Calculated properties

- ordered SI₀.₅Cl₀.₅ in P-1: r2SCAN+rVV10 shifted to the HSE06 gap theoretical blueshift of the absorption onset from the bandgap 0.20 eV, threshold energy for direct absorption of 10 per micrometer 2.90 eV, α_dir(589 nm) 0.00 per μm, ideal solar cell efficiency for a 0.5 μm thick absorber with direct absorption only 16.2 %
- Pd₂Y₂O₅ in P4₂/m: r²SCAN single-crystal elastic constant C11 230 GPa, single-crystal elastic constant C12 109 GPa, single-crystal elastic constant C13 105 GPa, single-crystal elastic constant C33 343 GPa, single-crystal elastic constant C44 31.2 GPa, single-crystal elastic constant C66 75.0 GPa
- BaZnCO₃F₂ in P6₃/m, F vacancy: HSE06 (remark: further charges may be stable) (+/-) defect level above the top of the valence band 5.18 eV, (+/-) defect level below the bottom of the conduction band 1.97 eV
- BeReLaB₃(110) surface in Cmmm: r²SCAN work function 3.35 eV
- Sn₄ZnAu₃La₂ in P-4m2: r²SCAN ε′(633 nm) 0.51, Im(ε) at 633 nm 25
- VTiCrTe₄ in Cm, temperature: 300: Boltzmann equation in the hybrid HSE06 (remark: without scattering by spins, k-mesh untested) average lattice thermal conductivity at 300 K from the Boltzmann transport equation (HSE06) 1.77 W m-1 K-1, smallest principal value of the HSE06 BTE lattice thermal conductivity tensor at 300 K 1.30 W m-1 K-1, max-to-min anisotropy ratio of the phonon thermal conductivity at 300 K from HSE06 BTE calculations 1.68
- Ni₂Ti₂Sc in P4/mbm: r²SCAN Sc 3d partial density of states at the Fermi level per eV per Sc atom 1.14, Ti 3d partial density of states at the Fermi level per eV per Ti atom 0.85, Ni 3d partial density of states at the Fermi level per eV per Ni atom 0.38
- MoTiSi₄(110) surface in C2/m, t_film = 10.1 Å: GGA-PBEsol surface energy σ 1.64 J/m^2
- Zn2CoTeO6 in C2/c: r2SCAN+U electron band mass 0.31 m_0
- GaPt₆Cr in P4/mmm: r²SCAN electric field gradient V_zz at Ga -0.21 ×10²¹ V/m², Ga quadrupolar asymmetry parameter η_Q 0.00
- MoTi₃N₅ in P2/m: r²SCAN net magnetic moment μ 0.00 μB/atom
- ordered Ba₀.₅Sr₀.₅LaNO in R3m, periodic 1/1 multilayer: GGA-PBEsol volume 18.5 Å³/atom